First-principles data

DFT-r2SCAN predicts that monoclinic SrLaRu$_4$As$_4$ [C2/m] has a total spin moment of 0.00 μB per formula unit. rev-vdW-DF2 predicts that γ-lithium metaborate has a total spin moment of 0.00 μB per formula unit. DFT-PBEsol gives rhombohedral HfZrVSe$_6$ [R3] (remark: another spin order may be lower) a total spin moment of 1.16 μB per formula unit. r2SCAN+rVV10 gives trigonal Cs$_2$AgSbBr$_6$ (cesium silver antimony bromide) [P$\bar{3}$m1] a total spin moment of 0.00 μB per formula unit. DFT-r2SCAN predicts that Ag2Ir2O5 [P21/c] has a total spin moment of 0.00 μB per formula unit. DFT-r2SCAN predicts that Ti2IrCuSn2 [I-42d] has a total spin moment of 0.00 μB per formula unit. DFT-PBE predicts that tetragonal Fe$_2$CoPd [P4/mmm] (remark: another spin order may be lower) has a total spin moment of 7.54 μB per formula unit. DFT-r2SCAN gives orthorhombic NaWO$_3$ [Cmcm] a total spin moment of 0.00 μB per formula unit. DFT-r2SCAN gives monoclinic Cu$_2$TiO$_4$ [P2] a total spin moment of 0.00 μB per formula unit. DFT-r2SCAN gives hexagonal Tb$_3$WO$_6$(BO$_3$) [P6$_3$] (remark: 4f moments left out) a total spin moment of 0.00 μB per formula unit. DFT-r2SCAN gives orthorhombic Th$_3$Pd$_2$Ga$_5$Al$_4$ [Immm] a total spin moment of 0.00 μB per formula unit. DFT-PBE gives Cs4V2S5 [Cm] (remark: another spin order may be lower) a total spin moment of 4.00 μB per formula unit.